Calculated properties

According to SevenNet-l3i5 (machine-learned potential), PdCo₃GeSi₃ (space group Pm, No. 6) has a cell volume V of 103.4 Å³ and a number of atoms in the cell of 8.
At the r2SCAN+rVV10 level, PuI₃Br (space group Imma, No. 74) shows a unit cell volume (20 atoms) of 838.8 Å³.